Computed values

| Crystal | Space group | Functional | Result |
|---|---|---|---|
| SnGeSi$_{8}$ | Cm | GFN1-xTB (tight binding) | volume of the unit cell 459.5 Å³; number of formula units Z 2 |
| Ag$_{4}$PtTi$_{7}$ | C2/m | DFT (PBEsol) | volume of the unit cell (24 atoms) 386.9 Å³ |
| Pd$_{2}$K$_{5}$As$_{2}$ | Cmcm | r2SCAN+rVV10 | volume of the unit cell (Z = 4) 1043 Å³ |
| Fe$_{3}$MnLa$_{4}$O$_{12}$ | P$\bar{1}$ | PBE+U | volume of the unit cell 250.6 Å³; number of formula units Z 1 |
| IrMn$_{2}$Ba$_{3}$O$_{9}$ | R$\bar{3}$m | r2SCAN meta-GGA | volume of the unit cell (hexagonal axes) 598.5 Å³; number of atoms in the cell 45; volume per atom 13.30 Å³ |
| Zn$_{3}$CdSe$_{2}$Te$_{2}$ | R3m | DFT (PBEsol) | volume of the unit cell (hexagonal axes) 636.3 Å³; number of atoms in the cell 24; volume per atom 26.51 Å³ |
| SrNi4O8 | R-3m | HSE06 hybrid DFT | volume of the unit cell (hexagonal axes, Z = 3) 494.1 Å³ |
| potassium manganate(VI) | Fd$\bar{3}$m | r2SCAN+U | volume of the unit cell (56 atoms) 902.2 Å³; volume per atom 16.11 Å³ |
| BaSrCl4 | P4/mmm | DFT (PBEsol) | volume of the unit cell 177.1 Å³; number of formula units Z 1 |
| theta-aluminium oxide | - | DFT (PBEsol) | volume of the unit cell 188.5 Å³; number of atoms in the cell 20 |
| Ni$_{2}$PdWGe$_{2}$ | P4mm | HSE06 hybrid DFT | volume of the unit cell (Z = 1) 80.77 Å³ |
| ZnNi$_{2}$Ce$_{2}$ | Immm | r2SCAN meta-GGA | volume of the unit cell (Z = 2) 186.6 Å³; volume per atom 18.66 Å³ |
| Al$_{4}$In$_{2}$P$_{5}$Sb | P3m1 | HSE06 hybrid DFT | volume of the unit cell (Z = 1) 281.9 Å³; volume per atom 23.49 Å³ |
| ordered YTe$_{0.5}$S$_{0.5}$ | P6$_{3}$/mmc | r2SCAN meta-GGA | volume of the unit cell 199.2 Å³; number of atoms in the cell 8; volume per atom 24.91 Å³ |
| C13H16N4O7 | P-1 | r2SCAN+rVV10 | volume of the unit cell (80 atoms) 708.8 Å³ |
| In$_{5}$N$_{3}$P$_{2}$ | R3m | HSE06 hybrid DFT | volume of the unit cell (hexagonal axes, 30 atoms) 574.1 Å³ |
| Zn$_{4}$Sr | I4/mmm | HSE06 hybrid DFT | volume of the unit cell 203.7 Å³; number of atoms in the cell 10 |
| Bi$_{2}$Mg$_{2}$Ba | P$\bar{3}$m1 | DFT (PBE) | volume of the unit cell (Z = 1) 174.5 Å³; volume per atom 34.90 Å³ |
| Cd4S3Se | P3m1 | r2SCAN meta-GGA | volume of the unit cell 209.8 Å³; number of atoms in the cell 8; volume per atom 26.23 Å³ |
| MgAg$_{2}$SiSe$_{4}$ | I$\bar{4}$2m | r2SCAN meta-GGA | volume of the unit cell (16 atoms) 402.7 Å³; volume per atom 25.17 Å³ |
| Cu2ZnSnS4 | I-4 | DFT (PBE) | volume of the unit cell 326.9 Å³; number of formula units Z 2 |
| L12 Ir$_{3}$Sc | - | r2SCAN meta-GGA | volume of the unit cell 60.55 Å³; number of atoms in the cell 4 |
| In$_{3}$La$_{2}$Ge | Pmm2 | r2SCAN+SOC | volume of the unit cell 167.4 Å³; number of formula units Z 1; volume per atom 27.90 Å³ |
| BaCaCo2O5 | P4/mmm | PET-OMat-S (machine-learned potential) | volume of the unit cell 115.2 Å³; number of formula units Z 1; volume per atom 12.80 Å³ |
| SrInVO5 | C2/c | r2SCAN meta-GGA | volume of the unit cell 456.3 Å³; number of atoms in the cell 32 |
| InTiMo2O6 | Amm2 | r2SCAN meta-GGA | volume of the unit cell (Z = 2) 285.2 Å³; volume per atom 14.26 Å³ |
| La2Pd5Zn | I4mm | r2SCAN meta-GGA | volume of the unit cell (16 atoms) 322.7 Å³; volume per atom 20.17 Å³ |
| GaPtFeMn | F$\bar{4}$3m | MACE-MPA-0 (machine-learned potential) | volume of the unit cell 220.4 Å³; number of formula units Z 4 |
| Mn$_{2}$HfAs$_{2}$ | I4/mmm | DFT-LDA | volume of the unit cell 142.6 Å³; number of formula units Z 2 |
| zirconium mononitride | P$\bar{6}$2m | HSE06 hybrid DFT | volume of the unit cell 78.09 Å³; number of atoms in the cell 6 |
| Au4MnS4 | I-42m | r2SCAN+rVV10 | volume of the unit cell (18 atoms) 376.2 Å³ |
| molybdenum monosulfide | P6$_{3}$/mmc | optB88-vdW | volume of the unit cell 59.75 Å³; number of atoms in the cell 4; volume per atom 14.94 Å³ |